First-principles data

PET-OMat-S (machine-learned potential) gives hexagonal LaCuSi (lanthanum copper silicide) (#187) a unit-cell volume (3 atoms) of 64.28 Å³.

r2SCAN gives orthorhombic GaSnF5 (gallium tin fluoride) (#71) a unit-cell volume of 219.8 Å³ and a number of formula units Z of 2.

r2SCAN predicts that monoclinic NpFe2Ge2 (neptunium iron germanide) (#12) has a unit-cell volume of 172.3 Å³ and a number of atoms in the cell of 10.

PBEsol predicts that tetragonal KInSe2 (potassium indium selenide) (#122) has a unit-cell volume (Z = 4) of 507.9 Å³.

r2SCAN gives Cu2FeAlO4 (P-31m) a unit-cell volume (24 atoms) of 254.6 Å³.

PBEsol predicts that tetragonal TaNi4Al5 intermetallic (#123) has a unit-cell volume of 126.2 Å³ and a number of formula units Z of 1.

PBEsol gives tetragonal SrAu2As2 (strontium gold arsenide) (#129) a unit-cell volume (10 atoms) of 216.3 Å³.

r2SCAN+rVV10 predicts that orthorhombic NpCl3 (neptunium chloride) (#63) has a unit-cell volume (Z = 4) of 396.8 Å³ and a volume per atom of 24.80 Å³.

SevenNet-0 (machine-learned potential) gives orthorhombic BaNi2Ga5 intermetallic (#71) a unit-cell volume of 298.9 Å³ and a number of formula units Z of 2.

RPBE predicts that luzonite-type InGa3As4 has a unit-cell volume of 208.1 Å³ and a number of formula units Z of 1.

r2SCAN+D3(BJ)-ATM gives rock-salt ZrN (Fm-3m) a unit-cell volume of 95.86 Å³, a number of atoms in the cell of 8 and a volume per atom of 11.98 Å³.

LDA gives In2GaN3 (I-4m2) a unit-cell volume (12 atoms) of 165.9 Å³ and a volume per atom of 13.83 Å³.

PBEsol predicts that monoclinic SnGeSi (#12) has a unit-cell volume (Z = 4) of 303.2 Å³ and a volume per atom of 25.27 Å³.

r2SCAN+rVV10 gives tetragonal Cs2AgCuCl5 (cesium silver copper chloride) (#123) a unit-cell volume (9 atoms) of 258.3 Å³.

AM05 gives tetragonal CuInSb (copper indium antimonide) (#129) a unit-cell volume (6 atoms) of 130.3 Å³.

r2SCAN predicts that trigonal In4Sb2S9 (#165) has a unit-cell volume of 704.1 Å³ and a number of atoms in the cell of 30.

HSE06 predicts that Sr2CaSnO (P4/mmm) has a unit-cell volume (5 atoms) of 129.0 Å³ and a volume per atom of 25.80 Å³.

r2SCAN gives orthorhombic CoPd5Pt6 intermetallic (#71) a unit-cell volume of 356.6 Å³ and a number of atoms in the cell of 24.

r2SCAN predicts that rock-salt ZrO (#225) has a unit-cell volume of 95.76 Å³ and a number of atoms in the cell of 8.

PET-MAD-S 1.6 (machine-learned potential) predicts that PdF4 (Fdd2) (remark: doubtful) has a unit-cell volume (Z = 8) of 506.2 Å³.

r2SCAN+SOC gives cubic PtAlGe (platinum aluminum germanide) (#216) a unit-cell volume (Z = 4) of 207.3 Å³.

vdW-DF gives trigonal Au2CuAl3 intermetallic (#164) a unit-cell volume of 102.4 Å³ and a number of formula units Z of 1.

PBEsol predicts that monoclinic RhNiSi3Ge (#6) has a unit-cell volume (12 atoms) of 174.6 Å³.

r2SCAN+rVV10 predicts that rhombohedral MgCN2 (#166) has a unit-cell volume (hexagonal axes, 12 atoms) of 128.3 Å³.

SevenNet-0 (machine-learned potential) gives monoclinic In3GaAs3Sb (#8) a unit-cell volume of 475.6 Å³, a number of formula units Z of 2 and a volume per atom of 29.73 Å³.

r2SCAN gives orthorhombic Sc2VRu3 intermetallic (#65) a unit-cell volume (Z = 4) of 366.0 Å³.

r2SCAN gives orthorhombic Ni5Rh6Pt intermetallic (#65) a unit-cell volume of 307.9 Å³, a number of formula units Z of 2 and a volume per atom of 12.83 Å³.

r2SCAN+rVV10 gives orthorhombic LaZrSe3 (lanthanum zirconium selenide) (#63) a unit-cell volume of 498.8 Å³ and a number of formula units Z of 4.

MACE-MPA-0 (machine-learned potential) gives MnFe2 (C2/m) (remark: doubtful) a unit-cell volume (6 atoms) of 64.56 Å³.

r2SCAN gives cubic MnPd7Be8 intermetallic (#221) a unit-cell volume of 178.1 Å³, a number of formula units Z of 1 and a volume per atom of 11.13 Å³.

PBEsol gives B-type Gd2O3 a unit-cell volume (Z = 6) of 424.6 Å³ and a volume per atom of 14.15 Å³.

r2SCAN+U gives orthorhombic LiCo2CrO4 (lithium cobalt chromium oxide) (#65) a unit-cell volume (16 atoms) of 149.0 Å³.